Calculations on LiYSe2 (R-3m) with HSE yield a cell volume (hexagonal axes) of 276.2 Å³ and a number of atoms in the cell of 12.

Calculations on Ge<sub>3</sub>Si<sub>3</sub>N<sub>8</sub> (No. 146) with GGA-PBEsol yield a unit cell volume (hexagonal axes) of 438.5 Å³ and a number of formula units Z of 3.